DFT results

monoclinic ZrO2(11-1) slab, terminated by O over O and O, from the bulk band edges by HSE06 → surface EA 2.6 eV; vs experimental value: ZrO2 (phase not stated): surface electron affinity 2.4 eV
triclinic Ba6ZnCo5Si6O24 (P1) by r2SCAN+U → energy above the convex hull 16 meV atom⁻¹, ρ 4.60 g/cc
cubic In4Sb3As(110) slab (P-43m) by r2SCAN+rVV10 → surface energy σ 0.6 J m⁻²
tetragonal Nb2NiAu intermetallic (P4/mmm) by r2SCAN → imaginary dielectric function ε_2 (interband only) at 3 eV 18, imaginary dielectric function ε_2 (interband only) at 5 eV 9.8
orthorhombic Dy2OS2 (Pnma) by r2SCAN → bulk modulus K 87 GPa
tetragonal YPd2Ge2 (yttrium palladium germanide) (I4/mmm) by r2SCAN → per-atom electron population of the occupied Y(4d) states 2.0, occupied Y 4d band centre relative to E_F -2.46 eV, per-atom electron population of the occupied Pd(4d) states 9.3, occupied Pd 4d band centre relative to E_F -3.59 eV, per-atom electron population of the occupied Ge(4s) states 1.3, occupied Ge 4s band centre relative to E_F -9.36 eV
NiRh3Pt (C2/m) by r2SCAN → electronic density of states N(E_F) with SO coupling 1.35 per eV per atom, SOC-corrected cohesive energy 5.11 eV per atom
triclinic Sn24Ge7SiO40 (P1) by r2SCANh → volume 16 A^3/atom
monoclinic Sr2ErBiO6 (strontium erbium bismuth oxide) (P21/c) by r2SCAN → n-type DOS effective mass 0.67 mₑ, electron effective density of states (Nc) at 300 K 1.4e+19 cm⁻³, energy difference between the first and second conduction bands 0.00 eV
Ni6RhZn (Fmmm) by r2SCAN → real dielectric function ε_1(633 nm) -13, optical dielectric constant (imaginary part, 633 nm) 22
glassy TiO2-Al2O3-La2O3 (molar ratio 77.3:14.7:8) by r2SCAN+rVV10 (remark: a learned potential made the glass) → mass density 4.22 g/cc
rhombohedral Mg2LaTaO6 (magnesium lanthanum tantalum oxide) (R-3) by DD-RSH-CAM → theoretical E_gap 7.1 eV
tetragonal YSc2In intermetallic (P4/mmm) by r2SCAN → average Bader volume per Y atom 20.5 Å³, average Bader volume per Sc atom 19.2 Å³, average Bader volume per In atom 41.8 Å³
tetragonal V4MoAl intermetallic (P4/mmm), external pressure of 4 GPa by HSE06 → lowest ω_opt(Γ) (< 0 if imaginary) 89.54 cm-1
TeO2 (P-1), (-111) surface, ending in O over O and TeO2 by r2SCAN+rVV10 → surface energy σ 0.5 J m⁻²
cubic NbRuP (niobium ruthenium phosphide) (F-43m) by PBEsol → lowest ω_opt(Γ) (< 0 if imaginary) 247.0 cm-1, orientation-averaged phonon thermal conductivity at 300 K 34.96 W m-1 K-1, direction-averaged lattice contribution to the thermal conductivity at 300 K with every element isotopically pure 36.88 W m-1 K-1